Simulation summary

Conduction electrons in BiScO4 (No. 65) was studied in r2SCAN + SOC (remark: The undoped crystal's own electrons and holes change the coefficient by 10 μV/K or more up to 10¹⁸ per cm³ at 900 K, and the second set's often at heavier doping and lower temperature too. Those values hang on the gap, and on giving electrons and holes the same relaxation time. r2SCAN usually makes a gap too narrow. HSE06 gives these bands a gap of 1.80 eV), where its max. power factor/τ (Seebeck magnitude ≥ 100 μV/K, T = 600 K) equals 5.9 ×10¹⁰ W/(m K² s) and its max. power factor/τ (Seebeck magnitude ≥ 100 μV/K, T = 900 K) equals 13 ×10¹⁰ W/(m K² s).

Conduction electrons in YSc2N3 (No. 164) was studied in HSE06 + SOC, where its maximum PF/τ at room temperature equals 9.9 ×10¹⁰ W/(m K² s), its maximum PF/τ at 600 K equals 27 ×10¹⁰ W/(m K² s) and its maximum PF/τ at 900 K equals 48 ×10¹⁰ W/(m K² s).

Conduction electrons in Cd2P3Cl (No. 15) was studied in r2SCAN + SOC, where its maximum PF/τ at room temperature equals 5.1 ×10¹⁰ W/(m K² s), its maximum PF/τ at 600 K equals 14 ×10¹⁰ W/(m K² s) and its maximum PF/τ at 900 K equals 23 ×10¹⁰ W/(m K² s).

Within r2SCAN + SOC, conduction electrons in Be2SnSiP4 (No. 82) is found to have a max. power factor/τ (Seebeck magnitude ≥ 100 μV/K, T = 300 K) of 2.6 ×10¹⁰ W/(m K² s) and a max. power factor/τ (Seebeck magnitude ≥ 100 μV/K, T = 600 K) of 25 ×10¹⁰ W/(m K² s).

Conduction electrons in Rb3Au3Sb2 (No. 166) was studied in r2SCAN + SOC, where its maximum PF/τ at room temperature equals 10 ×10¹⁰ W/(m K² s), its maximum PF/τ at 600 K equals 30 ×10¹⁰ W/(m K² s) and its maximum PF/τ at 900 K equals 50 ×10¹⁰ W/(m K² s).

Within HSE06 + SOC, conduction electrons in SrMg2Bi2 (No. 164) is found to have a maximum PF/τ at room temperature of 16 ×10¹⁰ W/(m K² s), a maximum PF/τ at 600 K of 48 ×10¹⁰ W/(m K² s) and a maximum PF/τ at 900 K of 83 ×10¹⁰ W/(m K² s).

Within HSE06 + SOC, mobile holes (h⁺) in AuRhS2 (No. 166) is found to have a maximum PF/τ at room temperature of 13 ×10¹⁰ W/(m K² s), a maximum PF/τ at 600 K of 35 ×10¹⁰ W/(m K² s) and a maximum PF/τ at 900 K of 64 ×10¹⁰ W/(m K² s).

Mobile holes (h⁺) in Li3BN2 (No. 136) was studied in HSE06 + SOC, where its maximum PF/τ at room temperature equals 23 ×10¹⁰ W/(m K² s), its maximum PF/τ at 600 K equals 42 ×10¹⁰ W/(m K² s) and its maximum PF/τ at 900 K equals 60 ×10¹⁰ W/(m K² s).

Conduction electrons in Rb2Bi2(SeO3)3F2 (No. 8) was studied in r2SCAN + SOC, where its max. power factor/τ (Seebeck magnitude ≥ 100 μV/K, T = 300 K) equals 3.8 ×10¹⁰ W/(m K² s).

Within r2SCAN + SOC, mobile holes (h⁺) in La2AuP2O (No. 12) (remark: The undoped crystal's own electrons and holes change the coefficient by 10 μV/K or more up to 10¹⁹ per cm³ at 300 K, up to 10²⁰ at 600 K and up to 10²⁰ at 900 K, and the second set's often at heavier doping and lower temperature too. Those values, of which some even have their sign reversed, hang on the gap, and on giving electrons and holes the same relaxation time. r2SCAN usually makes a gap too narrow. HSE06 gives these bands a gap of 0.18 eV) is found to have a maximum PF/τ at room temperature of 5.8 ×10¹⁰ W/(m K² s), a maximum PF/τ at 600 K of 11 ×10¹⁰ W/(m K² s) and a maximum PF/τ at 900 K of 13 ×10¹⁰ W/(m K² s).

Within HSE06 + SOC, conduction electrons in AgBi2S3Cl (No. 11) is found to have a max. power factor/τ (Seebeck magnitude ≥ 100 μV/K, T = 300 K) of 3.7 ×10¹⁰ W/(m K² s).

Within HSE06 + SOC, mobile holes (h⁺) in spinel Y2MgS4 is found to have a max. power factor/τ (Seebeck magnitude ≥ 100 μV/K, T = 300 K) of 11 ×10¹⁰ W/(m K² s).

Mobile holes (h⁺) in Ba2CdAs2 (No. 36) was studied in HSE06 + SOC, where its maximum PF/τ at room temperature equals 5.1 ×10¹⁰ W/(m K² s), its maximum PF/τ at 600 K equals 15 ×10¹⁰ W/(m K² s) and its maximum PF/τ at 900 K equals 25 ×10¹⁰ W/(m K² s).

Mobile holes (h⁺) in Ba3Ga2N4 (No. 52) was studied in HSE06 + SOC, where its maximum PF/τ at room temperature equals 9.3 ×10¹⁰ W/(m K² s), its maximum PF/τ at 600 K equals 13 ×10¹⁰ W/(m K² s) and its maximum PF/τ at 900 K equals 15 ×10¹⁰ W/(m K² s).

Within r2SCAN + SOC, holes in MgGaRhO4 (Imma) (remark: The undoped crystal's own electrons and holes change the coefficient by 10 μV/K or more up to 10¹⁸ per cm³ at 900 K, and the second set's often at heavier doping and lower temperature too. Those values hang on the gap, and on giving electrons and holes the same relaxation time. r2SCAN usually makes a gap too narrow. HSE06 gives these bands a gap of 2.60 eV) is found to have a maximum PF/τ at room temperature of 5.6 ×10¹⁰ W/(m K² s), a maximum PF/τ at 600 K of 15 ×10¹⁰ W/(m K² s) and a maximum PF/τ at 900 K of 23 ×10¹⁰ W/(m K² s).

Within r2SCAN + SOC, mobile holes (h⁺) in Mo2Te3Se (No. 156) (remark: The undoped crystal's own electrons and holes change the coefficient by 10 μV/K or more up to 10¹⁸ per cm³ at 600 K and up to 10¹⁹ at 900 K, and the second set's often at heavier doping and lower temperature too. Those values, of which some even have their sign reversed, hang on the gap, and on giving electrons and holes the same relaxation time. r2SCAN usually makes a gap too narrow. HSE06 gives these bands a gap of 0.95 eV) is found to have a maximum PF/τ at room temperature of 6.7 ×10¹⁰ W/(m K² s), a maximum PF/τ at 600 K of 15 ×10¹⁰ W/(m K² s) and a maximum PF/τ at 900 K of 25 ×10¹⁰ W/(m K² s).

Within r2SCAN + SOC, conduction electrons in Al2Se2S (No. 44) is found to have a maximum PF/τ at room temperature of 7.0 ×10¹⁰ W/(m K² s), a maximum PF/τ at 600 K of 23 ×10¹⁰ W/(m K² s) and a maximum PF/τ at 900 K of 46 ×10¹⁰ W/(m K² s).

Conduction electrons in ScSbSe3 (No. 160) was studied in HSE06 + SOC, where its maximum PF/τ at room temperature equals 8.5 ×10¹⁰ W/(m K² s), its maximum PF/τ at 600 K equals 25 ×10¹⁰ W/(m K² s) and its maximum PF/τ at 900 K equals 41 ×10¹⁰ W/(m K² s).

Within HSE06 + SOC, conduction electrons in Zn2GaAsO6 (No. 15) is found to have a maximum PF/τ at room temperature of 2.2 ×10¹⁰ W/(m K² s), a maximum PF/τ at 600 K of 6.0 ×10¹⁰ W/(m K² s) and a maximum PF/τ at 900 K of 11 ×10¹⁰ W/(m K² s).

Conduction electrons in Na2AuSb (No. 63) was studied in HSE06 + SOC, where its maximum PF/τ at room temperature equals 6.0 ×10¹⁰ W/(m K² s), its maximum PF/τ at 600 K equals 20 ×10¹⁰ W/(m K² s) and its maximum PF/τ at 900 K equals 40 ×10¹⁰ W/(m K² s).

Mobile holes (h⁺) in Sr4Hf3ZrO12 (No. 2) was studied in r2SCAN + SOC, where its maximum PF/τ at room temperature equals 29 ×10¹⁰ W/(m K² s), its maximum PF/τ at 600 K equals 43 ×10¹⁰ W/(m K² s) and its maximum PF/τ at 900 K equals 48 ×10¹⁰ W/(m K² s).

Within r2SCAN + SOC, mobile holes (h⁺) in La2Mo2O9 (No. 1) (remark: The holes are so heavy that they may hop rather than move in bands, which the calculation assumes) is found to have a maximum PF/τ at room temperature of 8.3 ×10¹⁰ W/(m K² s), a maximum PF/τ at 600 K of 9.3 ×10¹⁰ W/(m K² s) and a maximum PF/τ at 900 K of 8.9 ×10¹⁰ W/(m K² s).

Within HSE06 + SOC, electrons in Na2ZnGe (Cmcm) is found to have a max. power factor/τ (Seebeck magnitude ≥ 100 μV/K, T = 600 K) of 26 ×10¹⁰ W/(m K² s).

Conduction electrons in arsenopyrite-type RhSb2 was studied in HSE06 + SOC, where its max. power factor/τ (Seebeck magnitude ≥ 100 μV/K, T = 300 K) equals 20 ×10¹⁰ W/(m K² s).

Mobile holes (h⁺) in CsH5P2O6 (No. 15) was studied in r2SCAN + SOC (remark: The holes are so heavy that they may hop rather than move in bands, which the calculation assumes), where its maximum PF/τ at room temperature equals 7.3 ×10¹⁰ W/(m K² s), its maximum PF/τ at 600 K equals 10 ×10¹⁰ W/(m K² s) and its maximum PF/τ at 900 K equals 11 ×10¹⁰ W/(m K² s).

Mobile holes (h⁺) in Sb4Se3S3 (No. 11) was studied in r2SCAN + SOC (remark: The undoped crystal's own electrons and holes change the coefficient by 10 μV/K or more up to 10¹⁸ per cm³ at 900 K, and the second set's often at heavier doping and lower temperature too. Those values hang on the gap, and on giving electrons and holes the same relaxation time. r2SCAN usually makes a gap too narrow. HSE06 gives these bands a gap of 1.47 eV), where its maximum PF/τ at room temperature equals 6.5 ×10¹⁰ W/(m K² s), its maximum PF/τ at 600 K equals 14 ×10¹⁰ W/(m K² s) and its maximum PF/τ at 900 K equals 25 ×10¹⁰ W/(m K² s).

Within HSE06 + SOC, mobile holes (h⁺) in LaInTeO6 (No. 163) (remark: The holes are so heavy that they may hop rather than move in bands, which the calculation assumes) is found to have a maximum PF/τ at room temperature of 17 ×10¹⁰ W/(m K² s), a maximum PF/τ at 600 K of 19 ×10¹⁰ W/(m K² s) and a maximum PF/τ at 900 K of 19 ×10¹⁰ W/(m K² s).

Within r2SCAN + SOC, conduction electrons in LaAuGe (No. 186) (remark: The undoped crystal's own electrons and holes change the coefficient by 10 μV/K or more up to 10²¹ per cm³ at 300 K, up to 10²¹ at 600 K and up to 10²¹ at 900 K, and the second set's often at heavier doping and lower temperature too. Those values hang on the overlap, and on giving electrons and holes the same relaxation time. r2SCAN can close a real gap) is found to have a maximum PF/τ at room temperature of 1.6 ×10¹⁰ W/(m K² s), a maximum PF/τ at 600 K of 5.4 ×10¹⁰ W/(m K² s) and a maximum PF/τ at 900 K of 7.4 ×10¹⁰ W/(m K² s).

Within r2SCAN + SOC, mobile holes (h⁺) in MgAl2Si2 (No. 164) (remark: The undoped crystal's own electrons and holes change the coefficient by 10 μV/K or more up to 10²¹ per cm³ at 300 K, up to 10²¹ at 600 K and up to 10²¹ at 900 K, and the second set's often at heavier doping and lower temperature too. Those values, of which some even have their sign reversed, hang on the overlap, and on giving electrons and holes the same relaxation time. r2SCAN can close a real gap. HSE06 gives these bands no gap) is found to have a maximum PF/τ at room temperature of 1.6 ×10¹⁰ W/(m K² s), a maximum PF/τ at 600 K of 4.0 ×10¹⁰ W/(m K² s) and a maximum PF/τ at 900 K of 4.9 ×10¹⁰ W/(m K² s).

Conduction electrons in Sn2Te5 (No. 12) was studied in r2SCAN + SOC (remark: The undoped crystal's own electrons and holes change the coefficient by 10 μV/K or more up to 10¹⁸ per cm³ at 300 K, up to 10¹⁹ at 600 K and up to 10²⁰ at 900 K, and the second set's often at heavier doping and lower temperature too. Those values, of which some even have their sign reversed, hang on the gap, and on giving electrons and holes the same relaxation time. r2SCAN usually makes a gap too narrow. HSE06 gives these bands a gap of 0.32 eV), where its maximum PF/τ at room temperature equals 17 ×10¹⁰ W/(m K² s), its maximum PF/τ at 600 K equals 39 ×10¹⁰ W/(m K² s) and its maximum PF/τ at 900 K equals 54 ×10¹⁰ W/(m K² s).

Mobile holes (h⁺) in orthorhombic antiperovskite Ca3GeO (No. 62) was studied in HSE06 + SOC, where its maximum PF/τ at 600 K equals 21 ×10¹⁰ W/(m K² s) and its maximum PF/τ at 900 K equals 40 ×10¹⁰ W/(m K² s).

Mobile holes (h⁺) in La3SnO6 (No. 148) was studied in r2SCAN + SOC (remark: The holes are so heavy that they may hop rather than move in bands, which the calculation assumes), where its maximum PF/τ at room temperature equals 4.8 ×10¹⁰ W/(m K² s), its maximum PF/τ at 600 K equals 3.5 ×10¹⁰ W/(m K² s) and its maximum PF/τ at 900 K equals 2.6 ×10¹⁰ W/(m K² s).